Computed values

[DFT-LDA] Al3Ga2Sb5 (space group R3m): volume of the conventional unit cell (hexagonal axes) = 852.0 Å³, number of formula units Z = 3, volume per atom = 28.40 Å³
[AM05] PtMgAs (space group F-43m): volume of the conventional unit cell = 220.5 Å³, number of atoms in the cell = 12, volume per atom = 18.38 Å³
[rVV10] GaHgCl4 (space group P-1): unit cell volume (12 atoms) = 323.9 Å³, volume per atom = 26.99 Å³
[r2SCAN meta-GGA] 3C-AlN: volume of the unit cell = 83.29 Å³, number of atoms in the cell = 8
[MACE-MPA-0 (machine-learned potential)] YVO2Se2 (space group P-4m2) (remark: doubtful: it relaxed to a cell whose proportions differ from the given one's by over 8%): cell volume V = 138.5 Å³, number of formula units Z = 1
[r2SCAN meta-GGA] Al3Sr7N2 (space group Cmmm): volume of the unit cell (Z = 2) = 701.8 Å³
[PET-OMAD-S (machine-learned potential)] InTe (space group Fm-3m): unit cell volume = 232.3 Å³, number of formula units Z = 4, volume per atom = 29.03 Å³
[r2SCAN meta-GGA] CoNdSi (space group I4_1md): unit cell volume = 236.4 Å³, number of formula units Z = 4
[DFT (PBEsol)] Bi3As5Te6 (space group Pm): unit cell volume (Z = 1) = 395.2 Å³
[MACE-MPA-0 (machine-learned potential)] Al2CuB6 (space group R-3m): volume of the unit cell (hexagonal axes) = 225.1 Å³, number of formula units Z = 3, volume per atom = 8.336 Å³
[r2SCAN meta-GGA] RuNa2H2F8 (space group C2/m): unit cell volume (26 atoms) = 294.6 Å³
[WC] CdPbS2 (space group R-3m): cell volume (hexagonal axes, Z = 3) = 274.6 Å³
[r2SCAN+U] PuCsI6 (space group P-1): unit cell volume = 392.0 Å³, number of formula units Z = 1
[rVV10] Y2SeSCl2 (space group Pmm2): cell volume (Z = 1) = 166.9 Å³, volume per atom = 27.81 Å³
[MACE-MPA-0+D3(BJ) (machine-learned potential)] Ti2ZrBa3O9 (space group Cmmm): volume of the unit cell = 408.4 Å³, number of atoms in the cell = 30, volume per atom = 13.61 Å³
[r2SCAN meta-GGA] L12 Au3Ag (space group Pm-3m): unit-cell volume = 69.76 Å³, number of atoms in the cell = 4
[r2SCAN-L] Mo4Si2CN (space group P-3m1): unit cell volume (Z = 1) = 101.6 Å³
[r2SCAN meta-GGA] Li5SbO5 (space group C2/m): unit cell volume (22 atoms) = 212.5 Å³, volume per atom = 9.660 Å³
[SCAN] CuPtTi2 (space group P4mm): unit cell volume (4 atoms) = 59.24 Å³
[HISS] NaLi2LaP2 (space group P-3m1): unit cell volume = 114.3 Å³, number of atoms in the cell = 6, volume per atom = 19.04 Å³
[r2SCAN meta-GGA] Mn2Hf (space group P6_3/mmc): unit cell volume = 190.1 Å³, number of atoms in the cell = 12
[r2SCAN+rVV10] La5Si3Br (space group P6_3/mcm): cell volume (18 atoms) = 502.6 Å³
[PET-MAD-S 1.6 (machine-learned potential)] In2NAs (space group R3m): volume of the unit cell (hexagonal axes) = 257.3 Å³, number of atoms in the cell = 12, volume per atom = 21.45 Å³
[HSE06+D3] Ga3N20O56As (space group I-4): cell volume V (160 atoms) = 2122 Å³
[Stillinger-Weber (force field)] Hg2Cd3Se5 (space group R3m): unit cell volume (hexagonal axes) = 836.0 Å³, number of formula units Z = 3
[r2SCAN meta-GGA] MgBe4S5 (space group C2): unit-cell volume (40 atoms) = 634.4 Å³
[DFT (PBEsol)] SiO2 (space group Cc): unit-cell volume = 372.2 Å³, number of formula units Z = 8
[PET-MAD-S 1.6 (machine-learned potential)] W2BaSe6 (space group C2/m): cell volume V (Z = 2) = 519.0 Å³
[DFT-LDA] Sr2SI2 (space group Ibam) (remark: doubtful: it relaxed to a cell whose proportions differ from the given one's by over 8%): unit cell volume (20 atoms) = 699.3 Å³, volume per atom = 34.97 Å³
[r2SCAN+U] FeMoO3 (space group R-3): volume of the conventional unit cell (hexagonal axes, Z = 6) = 352.5 Å³
[r2SCAN meta-GGA] RhZnLi2F8 (space group Cmmm): unit cell volume (24 atoms) = 266.2 Å³, volume per atom = 11.09 Å³
[SevenNet-0 (machine-learned potential)] IrAlF6 (space group R-3): unit cell volume (hexagonal axes) = 296.1 Å³, number of atoms in the cell = 24, volume per atom = 12.34 Å³